According to LDA, Ga2SbB3As6 in P3m1 has a cell volume V (12 atoms) of 201.5 Å³.

At the PET-MAD-S 1.6 (machine-learned potential) level, lanthanum sesquioxide (La2O3) in P-3m1 shows a unit cell volume of 81.50 Å³, a number of formula units Z of 1 and a volume per atom of 16.30 Å³.

At the r2SCAN level, Sc3GaS6 in Cmc21 shows a conventional cell volume (Z = 4) of 797.2 Å³.

According to MACE-MPA-0 (machine-learned potential), titanium(IV) carbide (TiC) in P63/mmc has a unit cell volume (Z = 2) of 48.40 Å³.